Simulation summary

Formula & Theory & Remark & Result \\
\hline
I-42d CuAlSe2(110) on F-43m BP(110) & r2SCAN+rVV10 with HSE06 band edges & - & valence band discontinuity ΔEv (positive if higher in the film) -0.51 eV; conduction band discontinuity ΔEc (positive if higher in the film) -0.15 eV \\
I23 Bi12GeO20 (110) on Fm-3m HfO2 (110) & r2SCAN+rVV10 with HSE06 band edges & - & valence band discontinuity ΔEv (positive if higher in the film) 0.70 eV \\
I4/mmm Ba2HfS4 (110) on P4_2/mnm GeO2 (110) & r2SCAN+rVV10 with HSE06 band edges & - & valence band discontinuity ΔEv (positive if higher in the film) 1.72 eV; conduction band discontinuity ΔEc (positive if higher in the film) -0.405 eV \\
P63mc ZnO(10-10) on Pmc21 AlGaN2(010) [wurtzite (10-10)] & r2SCAN+rVV10 with HSE06 band edges & - & valence band discontinuity ΔEv (positive if higher in the film) -0.410 eV; conduction band discontinuity ΔEc (positive if higher in the film) -2.28 eV \\
C2/m Ga2O3 (100) on Cmcm BaPdS2 (110) & r2SCAN+rVV10 with HSE06 band edges & - & valence band discontinuity ΔEv (positive if higher in the film) -3.38 eV; conduction band discontinuity ΔEc (positive if higher in the film) -0.416 eV \\
P42/mnm MgF2(100) on F-43m ZnSe(100) & r2SCAN+rVV10 with HSE06 band edges & - & valence band discontinuity ΔEv (positive if higher in the film) -6.20 eV; conduction band discontinuity ΔEc (positive if higher in the film) 1.09 eV \\
Ia-3 Sc2O3 (100) on Immm Rb2PtS2 (001) & r2SCAN+rVV10 with HSE06 band edges & - & valence band discontinuity ΔEv (positive if higher in the film) -1.16 eV; conduction band discontinuity ΔEc (positive if higher in the film) 2.11 eV \\
P-4m2 AlInP2 (100) [zincblende (110)] on P-3m1 CaMg2Sb2 (0001) & r2SCAN+rVV10 with HSE06 band edges & - & valence band discontinuity ΔEv (positive if higher in the film) -0.93 eV; conduction band discontinuity ΔEc (positive if higher in the film) 0.09 eV \\
P4_2/mnm TiO2 (100) on P4_2/mnm GeO2 (110), fit 4 & r2SCAN+rVV10 with HSE06 band edges & - & valence band discontinuity ΔEv (positive if higher in the film) 1.71 eV; conduction band discontinuity ΔEc (positive if higher in the film) 1.33 eV \\
P-31m CdAs2O6 (10-10) on P-6m2 InSe (0001) & r2SCAN+rVV10 with HSE06 band edges & - & valence band discontinuity ΔEv (positive if higher in the film) -3.73 eV; conduction band discontinuity ΔEc (positive if higher in the film) -0.61 eV \\
P4mm BaTiO3 (100) on P-43m Cu3TaTe4 (110), fit 2 & r2SCAN+rVV10 with HSE06 band edges & - & valence band discontinuity ΔEv (positive if higher in the film) -2.69 eV; conduction band discontinuity ΔEc (positive if higher in the film) -1.03 eV \\
Fm-3m Mg2Si (110) on Fm-3m Ar (110) & r2SCAN+rVV10 with HSE06 band edges & - & valence band discontinuity ΔEv (positive if higher in the film) 6.86 eV; conduction band discontinuity ΔEc (positive if higher in the film) -3.01 eV \\
P63cm YInO3(11-20) on P-3m1 PtS2(0001) & r2SCAN+rVV10 with HSE06 band edges & - & valence band discontinuity ΔEv (positive if higher in the film) -0.60 eV; conduction band discontinuity ΔEc (positive if higher in the film) 1.78 eV \\
Fm-3m KF(100) on I-42d CuInSe2(103) & r2SCAN+rVV10 with HSE06 band edges & - & valence band discontinuity ΔEv (positive if higher in the film) -3.12 eV; conduction band discontinuity ΔEc (positive if higher in the film) 4.54 eV \\
P42/mnm CoF2(100) on Fd-3m Ge(110) & r2SCAN+rVV10 with HSE06 band edges & - & valence band discontinuity ΔEv (positive if higher in the film) -3.03 eV; conduction band discontinuity ΔEc (positive if higher in the film) 1.27 eV \\
Pnma SrZnO2 (100) on Cm AlGa3N4 (010) [wurtzite (11-20)] & r2SCAN+rVV10 with HSE06 band edges & - & valence band discontinuity ΔEv (positive if higher in the film) -0.38 eV; conduction band discontinuity ΔEc (positive if higher in the film) -0.26 eV \\
Fm-3m GeTe(111) on R-3c Al2O3(0001) & r2SCAN+rVV10 with HSE06 band edges & - & valence band discontinuity ΔEv (positive if higher in the film) 3.59 eV; conduction band discontinuity ΔEc (positive if higher in the film) -4.32 eV \\
R-3 CaSnO3 (01-12) on P2_1/m V2O5 (001) & r2SCAN+rVV10 with HSE06 band edges & - & valence band discontinuity ΔEv (positive if higher in the film) 1.31 eV; conduction band discontinuity ΔEc (positive if higher in the film) 3.28 eV \\
Aea2 Si2CN4(100) on Pm-3m Na3OCl(100) & r2SCAN+rVV10 with HSE06 band edges & - & valence band discontinuity ΔEv (positive if higher in the film) -0.273 eV; conduction band discontinuity ΔEc (positive if higher in the film) 1.83 eV \\
P2_1/c NdPO4 (011) on I4_1/amd SrCu2O2 (101) & r2SCAN+rVV10 with HSE06 band edges & 4f levels left out & valence band discontinuity ΔEv (positive if higher in the film) -3.80 eV; conduction band discontinuity ΔEc (positive if higher in the film) 0.620 eV \\
P3121 AlAsO4(0001) on P63/mmc MoSe2(0001) & r2SCAN+rVV10 with HSE06 band edges & - & valence band discontinuity ΔEv (positive if higher in the film) -3.45 eV; conduction band discontinuity ΔEc (positive if higher in the film) 1.38 eV \\
P-3m1 HfS2 (0001) on P6_3cm GdInO3 (11-20) & r2SCAN+rVV10 with HSE06 band edges & 4f levels left out & valence band discontinuity ΔEv (positive if higher in the film) -0.36 eV; conduction band discontinuity ΔEc (positive if higher in the film) -2.05 eV \\
F-43m CdS (110) on F-43m ZnTe (110) & r2SCAN+rVV10 with dielectric-dependent hybrid r2SCAN band edges & - & valence band discontinuity ΔEv (positive if higher in the film) -1.44 eV \\
Pm-3m Ca3SnO (110) on Fd-3m Ge (110) & r2SCAN+rVV10 with HSE06 band edges & - & valence band discontinuity ΔEv (positive if higher in the film) 0.356 eV; conduction band discontinuity ΔEc (positive if higher in the film) -0.0745 eV \\
Fm-3m PrN (100) on I4_1/a CaZnF4 (001) & r2SCAN+rVV10 with HSE06 band edges & 4f levels left out & valence band discontinuity ΔEv (positive if higher in the film) 5.07 eV; conduction band discontinuity ΔEc (positive if higher in the film) -2.33 eV \\
P212121 KAs(010) on R3m InGaZnO4(11-20) & r2SCAN+rVV10 with HSE06 band edges & - & valence band discontinuity ΔEv (positive if higher in the film) 2.93 eV; conduction band discontinuity ΔEc (positive if higher in the film) 1.29 eV \\
I-42d SiO2 (100) on Pnnm InS (010) & r2SCAN+rVV10 with HSE06 band edges & - & valence band discontinuity ΔEv (positive if higher in the film) -3.35 eV; conduction band discontinuity ΔEc (positive if higher in the film) 2.59 eV \\
F-43m AlAs (110) on I-42d ZnSnAs2 (110) & r2SCAN+rVV10 with dielectric-dependent hybrid r2SCAN band edges & not checked against measurements & valence band discontinuity ΔEv (positive if higher in the film) -0.85 eV; conduction band discontinuity ΔEc (positive if higher in the film) 0.76 eV \\
P2_13 RuSi (110) on P-4m2 AlGaAs2 (100) [zincblende (110)] & r2SCAN+rVV10 with HSE06 band edges & - & valence band discontinuity ΔEv (positive if higher in the film) 0.71 eV; conduction band discontinuity ΔEc (positive if higher in the film) -0.34 eV \\
F-43m TiCoSb (110) on I-42d AgAlSe2 (101) & r2SCAN+rVV10 with HSE06 band edges & - & valence band discontinuity ΔEv (positive if higher in the film) 0.915 eV; conduction band discontinuity ΔEc (positive if higher in the film) 0.00263 eV \\
R-3m GeSb2Te4 (0001) on P6_3mc CdSe (10-10) & r2SCAN+rVV10 with HSE06 band edges & - & valence band discontinuity ΔEv (positive if higher in the film) 0.944 eV \\
R-3m KPrS2 (0001) on I4_1/amd ThSiO4 (100) & r2SCAN+rVV10 with HSE06 band edges & 4f levels left out & valence band discontinuity ΔEv (positive if higher in the film) 4.76 eV; conduction band discontinuity ΔEc (positive if higher in the film) 1.04 eV \\